C₃H₇N₃O₃S (P2₁/c) was studied in r2SCAN+rVV10, where its nearest neighbours (H–N) equals 1.04 Å, its nearest neighbours (C–H) equals 1.08 Å, its nearest neighbours (C–N) equals 1.31 Å and its nearest neighbours (O–S) equals 1.46 Å.
MoPd₂Si₃ (Pmc2₁) was studied in r2SCAN, where its mean Bader basin volume (Mo) equals 14.9 Å³, its mean Bader basin volume (Pd) equals 16.9 Å³ and its mean Bader basin volume (Si) equals 12.9 Å³.
Within HSE06, NiVSe₄ (Cm) is found to have a calculated band gap of 0.00 eV.
Within r2SCAN+rVV10, CuUSn₂S₅ (Cmc2₁) is found to have a nearest neighbours (Cu–S) of 2.28 Å, a nearest neighbours (Sn–S) of 2.60 Å and a nearest neighbours (U–S) of 2.61 Å.
Ba3Y2MoO9 (C2/c) was studied in r2SCAN, where its electronic permittivity equals 4.50, its ionic permittivity equals 36.8, its refractive index equals 2.12, its birefringence equals 0.021, its reflectance below the gap equals 0.129 and its electronic polarisability equals 29.7 Å³ per formula unit.
Ca₂CuF₈ (C2/m) was studied in r2SCAN, where its net moment equals 0.00 μB per atom.
Within r2SCAN, La₂Pd₄Al₃ (001) (C2/m) (remark: perhaps lowered by a distortion) is found to have a surface energy of 0.74 J/m².
AgPb₂IrO₆ (R3) was studied in r2SCAN, where its calculated band gap with spin-orbit coupling equals 0.00 eV.
Mg₂HgGe (Fm3̄m) was studied in BLYP, where its volume equals 21.0 Å³ per atom.
Hf₃NbC₄ (R3̄m) was studied in r2SCAN, where its net moment equals 0.00 μB per atom.
Ta5Cr (C2/m) (+1% uniaxial strain along [001]) was studied in PBEsol, where its lowest optical phonon at the zone centre (negative if imaginary) equals 101.6 cm⁻¹.
Within r2SCAN+U shifted to the HSE06 gap, Ba₂Fe₂Ti₄O₁₃ (C2/m) is found to have a refractive index at long wavelengths of 2.14, an electronic permittivity of 4.60, a refractive index at 589 nm of 2.22, a birefringence at long wavelengths of 0.085, a birefringence at 589 nm of 0.094 and a Abbe number of 20.